Computed values

Boltzmann equation in PET-MAD, on a structure that the potential relaxed and DFT didn't predicts that Mg3ZnS4 in Pmn21 (temperature: 300) has a mean lattice thermal conductivity at 300 K by the Boltzmann equation in a learned potential of 15.28 W/(m K), a lattice thermal conductivity in its best direction at 300 K by the Boltzmann equation in a learned potential of 16.04 W/(m K), a lattice thermal conductivity in its worst direction at 300 K by the Boltzmann equation in a learned potential of 13.84 W/(m K), a ratio of the best direction's lattice thermal conductivity to the worst's at 300 K by the Boltzmann equation in a learned potential of 1.16, a mean lattice thermal conductivity with one isotope of each element at 300 K by the Boltzmann equation in a learned potential of 16.03 W/(m K) and a mean width of the phonons, as a share of their frequency, at 300 K by the Boltzmann equation in a learned potential of 0.73 %.

Boltzmann equation in PET-OMat, on a structure that the potential relaxed and DFT didn't predicts that CuPdO2 in P42/mmc (temperature: 300) has a mean lattice thermal conductivity at 300 K by the Boltzmann equation in a learned potential of 30.82 W/(m K), a lattice thermal conductivity in its best direction at 300 K by the Boltzmann equation in a learned potential of 34.73 W/(m K), a lattice thermal conductivity in its worst direction at 300 K by the Boltzmann equation in a learned potential of 28.87 W/(m K), a ratio of the best direction's lattice thermal conductivity to the worst's at 300 K by the Boltzmann equation in a learned potential of 1.20, a mean lattice thermal conductivity with one isotope of each element at 300 K by the Boltzmann equation in a learned potential of 31.90 W/(m K) and a mean width of the phonons, as a share of their frequency, at 300 K by the Boltzmann equation in a learned potential of 1.00 %.

Boltzmann equation in PET-MAD, on a structure that the potential relaxed and DFT didn't predicts that Cu2O in Pn-3m (temperature: 300) has a mean lattice thermal conductivity at 300 K by the Boltzmann equation in a learned potential of 4.37 W/(m K), a lattice thermal conductivity in its best direction at 300 K by the Boltzmann equation in a learned potential of 4.37 W/(m K), a lattice thermal conductivity in its worst direction at 300 K by the Boltzmann equation in a learned potential of 4.37 W/(m K), a ratio of the best direction's lattice thermal conductivity to the worst's at 300 K by the Boltzmann equation in a learned potential of 1.00, a mean lattice thermal conductivity with one isotope of each element at 300 K by the Boltzmann equation in a learned potential of 4.43 W/(m K) and a mean width of the phonons, as a share of their frequency, at 300 K by the Boltzmann equation in a learned potential of 4.12 %. Experimentally, it has a thermal conductivity of 0.0558 W/(cm K) (299.6 K, 99.96% pure, large single crystal).

Boltzmann equation in PET-MAD, on a structure that the potential relaxed and DFT didn't predicts that Al2SiO5 in Pnma, #62 (temperature: 300) has a mean lattice thermal conductivity at 300 K by the Boltzmann equation in a learned potential of 17.14 W/(m K), a lattice thermal conductivity in its best direction at 300 K by the Boltzmann equation in a learned potential of 24.68 W/(m K), a lattice thermal conductivity in its worst direction at 300 K by the Boltzmann equation in a learned potential of 13.15 W/(m K), a ratio of the best direction's lattice thermal conductivity to the worst's at 300 K by the Boltzmann equation in a learned potential of 1.88, a mean lattice thermal conductivity with one isotope of each element at 300 K by the Boltzmann equation in a learned potential of 17.18 W/(m K) and a mean width of the phonons, as a share of their frequency, at 300 K by the Boltzmann equation in a learned potential of 0.88 %. In the lab, it shows a thermal conductivity of 9.09 W/(m K) (sillimanite, polycrystal, 298 K).